DFT (r2SCAN) run on Ba2SiTe4 (No. 11), (10-1) surface plane finished: ΔE_ads of undissociated H2 at the r²SCAN level = -0.07 eV
DFT (PBEsol) run on RbPBr6 (No. 12), +3% biaxial strain parallel to (001), zero out-of-plane strain finished: total energy per atom referenced to zero strain = 2.193 meV per atom, ⟨σ_∥⟩ (tension positive) = 0.351 GPa
DFT (r2SCAN) run on AgAlSe2 (No. 166) finished: bulk modulus B = 62 GPa
DFT (r2SCAN) run on Ba2Ir2Ga2B (No. 12) finished: electronic density of states at the Fermi level N(E_F) = 0.53 per eV per atom